Calculated properties

Task: estimate the LDA result for LaYW2N6 (space group No. 38).
Answer: unit cell volume (Z = 2) 277.1 Å³

Q: What does r2SCAN give for Be3HgTe4 (space group No. 215)?
A: The unit cell volume (Z = 1) is 204.9 Å³.

Q: What does PBEsol give for Cu2ZnSnSe3Te (space group No. 8)?
A: The unit cell volume (16 atoms) is 383.5 Å³.

Q: What does GFN1-xTB (tight binding) give for InGa3Al4P8 (space group No. 160)?
A: The unit cell volume (hexagonal axes) is 1068 Å³ and the number of atoms in the cell is 48.

Q: What does LDA give for B20 RuSi?
A: The unit cell volume is 101.6 Å³ and the number of atoms in the cell is 8.

Task: estimate the PBE+D3(BJ) result for Al2Te3 (space group No. 164).
Answer: unit cell volume 133.1 Å³ and number of formula units Z 1

Task: estimate the HSE12s result for Cu2GeSe3 (space group No. 9).
Answer: unit cell volume 526.6 Å³ and number of formula units Z 4

Q: What does PBEsol give for ScHfRhCo (space group No. 216)?
A: The unit cell volume (Z = 4) is 252.5 Å³.

Task: estimate the PBE result for SiC (space group No. 186).
Answer: unit cell volume 335.9 Å³ and number of formula units Z 16

Task: estimate the r2SCAN result for Li2MgGeO4 (space group Pc).
Answer: unit cell volume (16 atoms) 173.4 Å³

Q: What does r2SCAN give for Pu2Sc2CBi2 (space group No. 139)?
A: The unit cell volume (Z = 2) is 344.1 Å³.

Q: What does MACE-MPA-0 (machine-learned potential) give for VPd3 (space group No. 194)?
A: The unit cell volume (8 atoms) is 118.8 Å³.